Calculated properties

Within PBEsol, ScBiO₃ in Cc ((001) biaxial strain, ε = +1.5%) is found to have a longest Bi–neighbour distance in the first coordination sphere of 2.492 Å and a strain perpendicular to the (001) plane of -0.983 %.